Simulation summary

Al7Ni3 [Im-3m] by r²SCAN -> hull distance 34 meV/atom, cohesive energy Ec 4.36 eV/atom, density of states at the Fermi energy 0.26 per eV per atom, Sommerfeld parameter γ from the bare DOS at EF 6.0 mJ/(mol K²), crystal density 4.22 g/cm³
TiNb [P21/m] by r²SCAN -> hull distance 39 meV/atom, cohesive energy Ec 5.52 eV/atom, density of states at the Fermi energy 1.19 per eV per atom, Sommerfeld parameter γ from the bare DOS at EF 5.62 mJ/(mol K²), crystal density 6.63 g/cm³ [experiment: Ti0.5Nb0.5 (alloy, Im-3m): Sommerfeld coefficient = 10.66 mJ/(mol K²) (low-temperature specific heat)]
Al3Ir [P63/mmc] by r²SCAN -> hull distance 0.0 meV/atom, cohesive energy Ec 5.22 eV/atom, density of states at the Fermi energy 0.22 per eV per atom, Sommerfeld parameter γ from the bare DOS at EF 2.08 mJ/(mol K²), crystal density 7.42 g/cm³, energy of formation including the spin-orbit interaction -0.735 eV/atom
LaNiAs2 [Cmcm] by r²SCAN -> hull distance 56 meV/atom, cohesive energy Ec 4.59 eV/atom, density of states at the Fermi energy 0.45 per eV per atom, Sommerfeld parameter γ from the bare DOS at EF 4.24 mJ/(mol K²), crystal density 7.31 g/cm³
Ni2Sc3Y [Pmc21] by r²SCAN -> hull distance 52 meV/atom, cohesive energy Ec 4.52 eV/atom, density of states at the Fermi energy 0.89 per eV per atom, Sommerfeld parameter γ from the bare DOS at EF 12.60 mJ/(mol K²), crystal density 4.60 g/cm³
Ba3Au2In4 [C2/m] by r²SCAN -> hull distance 36 meV/atom, cohesive energy Ec 3.18 eV/atom, density of states at the Fermi energy 0.64 per eV per atom, Sommerfeld parameter γ from the bare DOS at EF 13.50 mJ/(mol K²), crystal density 7.50 g/cm³, energy of formation including the spin-orbit interaction -0.675 eV/atom
La4Sb2Te [I-42d] by r²SCAN+rVV10 -> hull distance 36 meV/atom, cohesive energy Ec 4.99 eV/atom, density of states at the Fermi energy 0.97 per eV per atom, Sommerfeld parameter γ from the bare DOS at EF 16.03 mJ/(mol K²), crystal density 6.86 g/cm³, energy of formation including the spin-orbit interaction -1.417 eV/atom
WPd6Zn [P4/mmm] by r²SCAN -> hull distance 16 meV/atom, cohesive energy Ec 4.48 eV/atom, density of states at the Fermi energy 0.34 per eV per atom, Sommerfeld parameter γ from the bare DOS at EF 6.32 mJ/(mol K²), crystal density 12.55 g/cm³, energy of formation including the spin-orbit interaction -0.219 eV/atom
AuBa4Pd3 [Pmm2] by r²SCAN -> hull distance 3 meV/atom, cohesive energy Ec 3.62 eV/atom, density of states at the Fermi energy 0.42 per eV per atom, Sommerfeld parameter γ from the bare DOS at EF 7.84 mJ/(mol K²), crystal density 7.03 g/cm³, energy of formation including the spin-orbit interaction -0.633 eV/atom
GaPdTm [Pnma] by r²SCAN -> hull distance 0.0 meV/atom, density of states at the Fermi energy 0.51 per eV per atom, Sommerfeld parameter γ from the bare DOS at EF 3.60 mJ/(mol K²), crystal density 10.14 g/cm³
FeRhSi2Zr [I-4m2] by r²SCAN -> hull distance 49 meV/atom, cohesive energy Ec 5.79 eV/atom, density of states at the Fermi energy 0.56 per eV per atom, Sommerfeld parameter γ from the bare DOS at EF 6.60 mJ/(mol K²), crystal density 6.90 g/cm³
Ag3Br12NpRb4 [Im-3m] by r²SCAN+U -> hull distance 33 meV/atom, density of states at the Fermi energy 0.17 per eV per atom, Sommerfeld parameter γ from the bare DOS at EF 8.2 mJ/(mol K²), crystal density 4.54 g/cm³, DOS at the Fermi level (SOC included) 0.18 per eV per atom